Crystal	Space group	Functional	Theoretical band gap Eg [eV]
CuRhSe2	R-3m	HSE06	0.0